Calculated properties

KBP2O7 (P-1, #2) was studied in r2SCAN, of the electrons alone, at long wavelengths, where its birefringence δ equals 0.036 and its real part of the refractive index equals 1.486.
Within r2SCAN, of the electrons alone, Tl2BeSiTe4 (I-42m, #121) is found to have a birefringence δ of 0.076 and a real part of the refractive index of 3.312.
Within r2SCAN, of the electrons alone, ScOAt (Pmmn, #59) is found to have a birefringence δ of 0.452 and a real part of the refractive index of 2.278.
KGeI3 (potassium germanium triiodide) (Pna21, #33) was studied in r2SCAN, of the electrons alone, at long wavelengths, where its birefringence δ equals 0.068 and its real part of the refractive index equals 2.300.
Within r2SCAN, of the electrons alone, at long wavelengths, BaMgH2F2 (Cmc21) is found to have a birefringence δ of 0.085 and a real part of the refractive index of 1.740.
Within r2SCAN, of the electrons alone, at long wavelengths, hieratite (KSF) is found to have a birefringence δ of 0.000 and a real part of the refractive index of 1.376. In experiments on it, the refractive index is 1.3391 (I1_1 type, at 589 nm).
Within r2SCAN+U, of the electrons alone, at long wavelengths, LiCoO2 (lithium cobalt dioxide) (R3m, #160) is found to have a birefringence δ of 0.528 and a real part of the refractive index of 2.281.
InI (indium monoiodide) (Cmcm, #63) was studied in r2SCAN, of the electrons alone, at long wavelengths, where its birefringence δ equals 0.272 and its real part of the refractive index equals 3.020.
Within r2SCAN, of the electrons alone, at long wavelengths, TlAuCl4 (C2/m) is found to have a birefringence δ of 0.410 and a real part of the refractive index of 2.012.
Within r2SCAN, of the electrons alone, at long wavelengths, KVO3 (potassium vanadium trioxide) (P4mm, #99) is found to have a birefringence δ of 0.988 and a real part of the refractive index of 2.512. As measured, KVO3 (Pbcm) has a size of the birefringence of 0.142 and a refractive index of 1.901 (at 589 nm, greatest principal value).
Within HSE06, of the electrons alone, at long wavelengths, CsLu(CO3)2 (I-4m2, #119) is found to have a birefringence δ of 0.009 and a real part of the refractive index of 1.519.
BeGaF5 (C2/c, #15) was studied in r2SCAN, of the electrons alone, at long wavelengths, where its birefringence δ equals 0.016 and its real part of the refractive index equals 1.403.
Li2BeF4 (dilithium tetrafluoroberyllate) (Cmcm, #63) was studied in r2SCAN, of the electrons alone, at long wavelengths, where its birefringence δ equals 0.004 and its real part of the refractive index equals 1.389. In the lab, Li2BeF4 (rhombohedral, R-3) shows a size of the birefringence of 0.006 and a refractive index of 1.3.
Ca(SCN)2 (calcium thiocyanate) (P21/c, #14) was studied in r2SCAN, of the electrons alone, at long wavelengths, where its birefringence δ equals 0.504 and its real part of the refractive index equals 1.808.
Tl3CuI4 (I-43m, #217) was studied in r2SCAN, of the electrons alone, where its birefringence δ equals 0.000 and its real part of the refractive index equals 2.505.
Within HSE06, of the electrons alone, at long wavelengths, AuScO2 (R-3m, #166) is found to have a birefringence δ of 0.262 and a real part of the refractive index of 2.426.